DFT results

Compound	Space group	Functional	Result
elemental rubidium (Rb)	I4/mmm	DFT-r2SCAN	unit-cell volume (2 atoms) 189.0 Å³; volume per atom 94.50 Å³
NpCl2F5	P-1	r²SCAN+rVV10	volume of the unit cell 150.8 Å³; number of atoms in the cell 8